Calculated properties

PET-OMat-S (machine-learned potential) gives tetragonal YPbPS (#123) a cell volume of 98.58 Å³ and a number of formula units Z of 1.
r2SCAN predicts that hexagonal CaMgGeSe3 (#174) has a cell volume (6 atoms) of 152.3 Å³.
r2SCAN predicts that CsCuBr2 (Cmcm) has a cell volume of 499.4 Å³ and a number of formula units Z of 4.
rev-vdW-DF2 gives monoclinic Cs3RbLi2P2 (#6) a cell volume of 278.3 Å³ and a number of atoms in the cell of 8.
r²SCAN+rVV10 gives trigonal OsCl6 (#162) a cell volume of 163.5 Å³ and a number of atoms in the cell of 7.
r²SCAN+rVV10 gives MgGa2Al4SiN8 (Pm) a cell volume of 170.6 Å³ and a number of atoms in the cell of 16.
r²SCAN+rVV10 gives orthorhombic NbRhSb (#62) a cell volume of 211.6 Å³ and a number of formula units Z of 4.
BLYP predicts that orthorhombic lead hafnate (#55) has a cell volume of 598.0 Å³ and a number of atoms in the cell of 40.
MACE-MPA-0 (machine-learned potential) gives tetragonal Lu2MgSnO6 (#123) a cell volume (Z = 1) of 122.3 Å³.
r2SCAN predicts that tetragonal NbMnRh2 (#123) has a cell volume (Z = 1) of 59.16 Å³.
SevenNet-l3i5+D3(BJ) (machine-learned potential) gives Ga4NAs2Sb (I-4) a cell volume of 324.9 Å³ and a number of atoms in the cell of 16.
rMS-RPBEl predicts that trigonal AlBN2 (#156) has a cell volume of 33.49 Å³ and a number of formula units Z of 1.
PBE gives tetragonal CsCaBrCl2 (#123) a cell volume (Z = 1) of 172.9 Å³.
PBEsol gives tetragonal Ba3SnO4 (#139) a cell volume of 308.2 Å³ and a number of formula units Z of 2.
PBEsol gives rhombohedral Sn4GeTe5 (#166) a cell volume (hexagonal axes) of 898.7 Å³ and a number of atoms in the cell of 30.
r²SCAN+rVV10 gives KPt2Be (R-3m) a cell volume (hexagonal axes) of 278.2 Å³ and a number of atoms in the cell of 12.